Computed values

We ran r2SCAN meta-GGA on nickel zinc phosphide (Ni7ZnP2) (I4/mmm) and found that its total spin moment is 0.00 μB per formula unit.
We ran r2SCAN+U on CrTiCl3F3 (C2/c) and found that its total spin moment is 4.0 μB per formula unit.
We ran GGA-PBE on CoBi2SnO6 (R3) (remark: other calculations of this phase find no net moment) and found that its total spin moment per formula unit is 1.13 μB.
When BaTeBr6 (R-3) is calculated with rev-vdW-DF2, the total spin moment is 0.00 μB per formula unit.
We ran DFT-LDA on AgAuInSb (P3m1) and found that its magnetic moment is 0.00 μB per formula unit.
We ran r2SCAN meta-GGA on niobium carbide (Nb7C2) (C2/m) and found that its total magnetic moment is 0.00 μB per formula unit.
We ran r2SCAN+rVV10 on potassium barium tin sulfide (K2BaSnS4) (I-42m) and found that its total magnetic moment is 0.00 μB per formula unit.
We ran r2SCAN meta-GGA on Sr3YRhO6 (R-3c) and found that its total spin moment is 0.00 μB per formula unit.
We ran r2SCAN meta-GGA on intermetallic LaSc2Zn3 (P4/mmm) and found that its net moment m per formula unit is 0.5 μB.
When intermetallic FeCo3Ga2 (P-3m1) is calculated with r2SCAN meta-GGA, the net moment per formula unit is 0.00 μB.
When AgTcO(PO4) (Pna21) is calculated with r2SCAN meta-GGA, the magnetic moment is 0.00 μB/formula unit.
When indium gallium aluminum arsenide (InGa2AlAs4) (Pmn21) is calculated with r2SCAN+rVV10, the net magnetic moment is 0.00 μB/formula unit.
We ran rev-vdW-DF2 on WRe3Se3Te5 (P3m1) (remark: another spin order may be lower) and found that its magnetic moment per formula unit is 0.51 μB.
When gold oxide (AuO) (Pbam) is calculated with r2SCAN+U, the magnetic moment is 0.00 μB/formula unit.
We ran r2SCAN meta-GGA on CaMnIrO6 (P-31c) and found that its net moment per formula unit is 0.00 μB.
We ran r2SCAN+rVV10 on CeLaFe4 (F-43m) (remark: doubtful; another spin order may be lower) and found that its net moment m per formula unit is 6.75 μB.
We ran LDA (VWN) on intermetallic GdRu4Ga8 (I4/mmm) (remark: another spin order may be lower) and found that its net magnetic moment is 6.89 μB/formula unit.
When rubidium iron molybdate (P-3m1) is calculated with revTPSS (remark: in its own antiferromagnetic order), the magnetic moment is 0.00 μB/formula unit.
We ran vdW-DF-cx on intermetallic Li4Pd3 (I4/mmm) and found that its magnetic moment is 0.00 μB/formula unit.
When magnesium chromium iridium boride (Mg2CrIr5B2) (P4/mbm) is calculated with r2SCAN meta-GGA, the magnetic moment is 0.00 μB/formula unit.
When lanthanum manganese silicide (LaMnSi2) (Cmcm) is calculated with r2SCAN meta-GGA, the magnetic moment per formula unit is 0.00 μB.
We ran DFT-LDA on Co3Ge2 (R-3m) (remark: other calculations of this phase find no net moment) and found that its magnetic moment per formula unit is 1.00 μB.
When lanthanum scandium oxide (La13Sc11O36) (P-1) is calculated with r2SCAN meta-GGA, the magnetic moment is 0.00 μB/formula unit.
When barium chromium sulfide (Ba3CrS5) (P63/mcm) is calculated with r2SCAN meta-GGA, the total magnetic moment is 0.00 μB per formula unit.
When Mo3ReS6Se2 (P3m1) is calculated with DFT-LDA, the net moment is 0.01 μB/formula unit.
We ran vdW-DF2 on FeV2O4 (Fd-3m) and found that its magnetic moment per formula unit is 0.00 μB.
When samarium iron germanide (Sm3Fe4Ge13) (P42/mmc) is calculated with r2SCAN meta-GGA (remark: 4f moments left out), the magnetic moment is 0.00 μB per formula unit.
When K3MgCoBiO6 (C2) is calculated with r2SCAN+rVV10 (remark: another spin order may be lower), the net magnetic moment is 3.0 μB per formula unit.
We ran r2SCAN meta-GGA on Ru2SiO6 (R-3) and found that its magnetic moment per formula unit is 0.00 μB.
When RuRh2In (Fm-3m) is calculated with PBEsol+SOC (remark: another spin order may be lower), the magnetic moment per formula unit is 3.06 μB.
We ran r2SCAN meta-GGA on intermetallic Pt7Cu (Fm-3m) and found that its magnetic moment is 0.00 μB per formula unit.
When HfTaWC3 (P63mc) is calculated with r2SCAN meta-GGA, the total magnetic moment is 0.00 μB per formula unit.